Computed values

SbS2 in C2/m was studied in r²SCAN+rVV10, where its lowest optical vibration at Γ equals 37 cm⁻¹, its highest vibration at Γ, with the longitudinal shift equals 475 cm⁻¹ and its mean frequency of the polar vibrations equals 37 cm⁻¹.
Within r²SCAN+rVV10, Rb2LiAgPo2 in P-4m2 is found to have a volume of 34 Å³ per atom.
Within LDA (VWN), theta-TaN in P-6m2 (under uniaxial strain of +2.25% in the [1-100] direction) is found to have a density of states within about 0.2 eV of the Fermi level of 0.036 states/eV per atom.
BeBN in Cmcm was studied in r²SCAN, where its calculated band gap equals 0.0 eV.
Within r²SCAN, SnSe in Pmn21 is found to have a hole mass in the heaviest direction of 0.79 mₑ, a holes' distance to the next band at their edge of 0.47 eV, an electrons' least distance to the next band, among the states near their edge of 0.40 eV, a holes' least distance to the next band, among the states near their edge of 0.22 eV and a mean mass of the heavier carrier of 0.31 mₑ. When SnSe (orthorhombic, Pnma) is measured, the hole mass is 0.15 m_e (density-of-states).
Within GGA-PBE, KCoVO4 in I-4 is found to have an energy of formation of -1.9 eV per atom.
Within a switching path (energies and Berry phases in r²SCAN), Sr2BiNbO6 in Pc is found to have an ideal switching field of 0.9 MV/cm.
Within MACE-MPA-0 (machine-learned potential), AgLiGe in P6₃/mmc is found to have an energy of formation of -0.2 eV per atom.
HfTi3Si8 in C222 was studied in GGA-PBE, where its calculated band gap equals 0.0 eV.
Li₂Ge in P-3m1 was studied in GGA-PBEsol, where its volume equals 15 Å³ per atom.
C in Al10Ga26N36 was studied in VASP (PBE+U), where its level above the valence edge equals 1.075 eV, its log10 of the hole capture coefficient equals -7.46 cm³/s, its DLTS peak temperature equals 498 K and its radiative electron capture coefficient equals 0.408 10⁻¹³ cm³/s.
GeSb2Se2Te2 in R3m was studied in DFT-LDA (remark: doubtful: the gap is so narrow that the bands may be inverted), where its mean electron mass equals 0.12 electron masses.
Within GGA-PBE, LuAlB4 in Cmmm is found to have an energy of formation of -0.5 eV per atom.
Within r²SCAN, RbAlCl4 in Pnma is found to have an energy of formation of -2.1 eV per atom.
GaZn₂IrNb₂ in C2/m was studied in r²SCAN, where its volume equals 15 Å³ per atom.
Within r²SCAN+rVV10, NaS₂O₃ in C2 is found to have a calculated band gap of 3.5 eV.